Cu2TiSe3 (C2/m), Br on Se's site, site 4i at 0.09 0 0.84, in the growth that favours it most | r²SCAN with HSE06 band edges (remark: further charges may be stable) | E_f(q = +1, EF = E_VBM) 0.19 eV | E_f(q = 0, EF = E_VBM) 0.93 eV
yttrium silver selenide YAgSe2 (P-421m), negative charge carriers (e⁻) | HSE06 + spin-orbit coupling | maximum S²σ/τ at 300 K 9.9 ×10¹⁰ W/(m K² s) | maximum S²σ/τ at 600 K 36 ×10¹⁰ W/(m K² s) | maximum S²σ/τ at 900 K 66 ×10¹⁰ W/(m K² s)
Y5Rh4Zn intermetallic (P4/mmm) | DFT (r2SCAN) | bulk modulus B 102 GPa
wurtzite BeO, B substituting for Be neighboring F substituting for O (B_Be–F_O) | PBE0 (remark: B_Be–F_O(-4) can rearrange into a lower defect; B_Be–F_O(-4) may not be converged; B_Be–F_O can rearrange into a lower defect) | pairing energy for B_Be³⁻ + F_O⁻ → (B_Be-F_O)⁴⁻ (> 0 is attractive) 2.10 eV
indium aluminum arsenide In2AlAs3 (I-4m2), interstitial In (In_i), growth conditions giving the lowest defect formation energy | r²SCAN+rVV10 with HSE06 band edges | formation energy (EF = Eg/2) 2.73 eV
RhPt2Au (P4/mmm) | hybrid DFT (HSE06) | calculated energy gap 0.0 eV
cesium zinc iodide Cs3ZnI5 (Pnma) | r²SCAN+rVV10 shifted to the HSE06 gap | index of refraction along a at a wavelength of 589 nm 1.89 | refractive index for 589 nm light polarised parallel to the b-axis 1.91 | refractive index nc at 589 nm 1.90
In2HfBr5I (I4mm) | r²SCAN+rVV10 | formation energy -1.4 eV/atom
Bi(0001)/Ga-ended Ti2GaC(0001) | r²SCAN+rVV10 | interfacial cleavage energy 0.850 J m⁻² | work of adhesion (capped at twice the metal surface energy) 0.622 J m⁻² | contact angle θ 0 ° | vertical distance across the interface 2.40 angstrom
Ga2SbP (I-42d), C substituting for Sb (C_Sb), growth conditions giving the lowest defect formation energy | r²SCAN with HSE06 band edges | formation energy (EF = Eg/2) 1.92 eV
X2-Y2SiO5 (C2/c), negative charge carriers (e⁻) | r²SCAN + spin-orbit coupling | S at carrier concentration 1e+18 cm⁻³ and T = 300 K -430 uV/K | S at carrier concentration 1e+19 cm⁻³ and T = 300 K -237 uV/K | S at carrier concentration 1e+20 cm⁻³ and T = 300 K -82 uV/K | S at carrier concentration 1e+21 cm⁻³ and T = 300 K -19 uV/K
LiTi3C2O2 (R-3m) | DFT (r2SCAN) | net magnetization 0.0 μB/atom
zinc aluminum fluoride ZnAlF6 (R-3) | DFT (r2SCAN) | principal EFG component Vzz at the Zn site -0.09 ×10²¹ V/m² | ηQ(Zn) 0.00 | abs(CQ) for Zn 0.275 MHz | highest Zn NQR frequency 0.082 MHz | principal EFG component Vzz at the Al site -0.05 ×10²¹ V/m² | ηQ(Al) 0.00
Ca2NI (P63/mmc) | DFT (r2SCAN) | N 2p electron count per atom (filled states) 4.9 | barycentre of the filled part of the N 2p band referenced to the valence band edge Ev -0.42 eV | I 5p electron count per atom (filled states) 5.7 | barycentre of the filled part of the I 5p band referenced to the valence band edge Ev -3.01 eV
C9H17NO2 (P-1) | r²SCAN + spin-orbit coupling | r²SCAN bandgap including SOC 5.37 eV
titanium oxide Ti6O (P-31c), 600 K | DFT (r2SCAN) (remark: metallic, and in good metals electrons carry most of the heat; by r2SCAN, their part is 7.7 W/(m K) at 300 K; the lattice part leaves out scattering by electrons, so may be too high) | lattice thermal conductivity (kL) 5.7 W/m-K | phonon thermal conductivity of the isotopically pure crystal 5.8 W/m-K | lattice thermal conductivity κL for 100 nm grains 4.7 W/m-K | lattice thermal diffusivity αL 2.2 mm²/s | heat capacity at constant volume (Cv) 2.62 MJ/(m³ K) | specific-heat-weighted anharmonic phonon linewidth in percent of frequency 1.6
Sn2SSe (R3m) | rVV10 | formation energy -0.5 eV/atom
yttrium iron iridium germanide YFeIrGe2 (I-4m2) | r²SCAN + spin-orbit coupling | orbital moment μL of Fe for b-axis magnetisation 0.100 Bohr magnetons
calcium yttrium sulfide Ca5YS6 (C2/m) | DFT (r2SCAN) | G-modulus 46.9 GPa | modulus of elasticity 114 GPa | Poisson ratio 0.22 | ρ 2.95 g/cm^3 | bulk modulus of elasticity 67.1 GPa | elastic anisotropy index Aᵁ 0.40
scandium titanium gallium carbide Sc2TiGaC (P4/mmm) | DFT (r2SCAN) | (ρλ)_max (worst transport axis) 21.5 ×10⁻¹⁶ Ω m²
Cd(CH4N2S)2(SCN)2·2H2O (P-1), H-site vacancy (V_H), Wyckoff position 2i (0.07, 0.38, 0.34) | r²SCAN+rVV10 with HSE06 band edges (remark: further charges may be stable) | E(0/+) - E_VBM 0.42 eV | E_CBM - E(0/+) 4.31 eV | E(-/0) - E_VBM 1.46 eV | E_CBM - E(-/0) 3.27 eV
SrAl2O(BO3)2 (R32) | DFT (r2SCAN) | average Sr Bader charge 1.69 e | average Al Bader charge 2.58 e | average B Bader charge 2.43 e | average O Bader charge -1.67 e
calcium manganese tungsten oxide Ca3Mn2WO9 (P21/c) | hybrid DFT (HSE06) | max. abs. magnetic moment per Mn atom (within atomic spheres) 3.38 Bohr magnetons
Co2MnS4 (P4122) | DFT (r2SCAN) | N(EF) 0.32 per eV per atom
orthorhombic SrZrO3 (Pnma), under biaxial strain of +2% in the (001) plane | HISS | calculated lowest direct band-gap energy E_dir 6.011 eV
Nb4MoSb4 (I4/m) | DFT (r2SCAN) | G-modulus 58.3 GPa | modulus of elasticity 145 GPa | Poisson ratio 0.24 | ρ 8.29 g/cm^3 | bulk modulus of elasticity 90.5 GPa | elastic anisotropy index Aᵁ 0.74
HfTiAl2 intermetallic (P4/mmm), [001]–[110] shear strain: +1.5% | DFT (PBEsol) | D(E) averaged from about 0.2 eV below to about 0.2 eV above EF 0.822 states/eV per atom | mean Fermi velocity ⟨vF⟩ 4.067 10⁵ m/s | strain energy Es 1.344 meV atom⁻¹ | shearing stress 1.683 GPa
gold chromium sulfide AuCrS2 (R-3m) | DFT (r2SCAN) | average on-site harmonic force constant for gold 114 N/m | average on-site harmonic force constant for chromium 209 N/m | average on-site harmonic force constant for sulfur 190 N/m
cobalt iridium phosphide CoIrP (F-43m) | DFT (r2SCAN) | elastic stiffness constant C11 518 GPa | elastic stiffness constant C12 146 GPa | elastic stiffness constant C44 67.6 GPa
NaSrB5O9 (P21/c) | DFT (r2SCAN) | principal EFG component Vzz at the Na site 0.90 ×10²¹ V/m² | ηQ(Na) 0.36 | abs(CQ) for Na 2.27 MHz | highest Na NQR frequency 1.16 MHz | principal EFG component Vzz at the Sr site 6.23 ×10²¹ V/m² | ηQ(Sr) 0.23
FeNi2Pt8 intermetallic (C2/m) | DFT (r2SCAN) | magnetization 0.59 T | spin polarization at the Fermi level -35 %
BaAgIn2 (Cmcm) | DFT (r2SCAN) | interband ε2 at 0.5 eV 42 | interband ε2 at 0.75 eV 30 | interband ε2 at 1 eV 24 | interband ε2 at 1.25 eV 19 | interband ε2 at 1.5 eV 20 | interband ε2 at 2 eV 18